First-principles data

formula & symmetry & functional & result \\
\hline
BaAl2HfO6 & P4/mmm & r2SCAN & unit cell volume (10 atoms) 104.2 Å³ \\
AgCu2Pt & No. 40 & PET-MAD-S 1.6 (machine-learned potential) & unit cell volume (16 atoms) 225.9 Å³ \\
PbHgSSe & P3m1 & HSEsol & unit cell volume (Z = 1) 124.1 Å³ \\
BiNiTe & No. 156 & r²SCAN+rVV10 & unit cell volume (3 atoms) 70.71 Å³; volume per atom 23.57 Å³ \\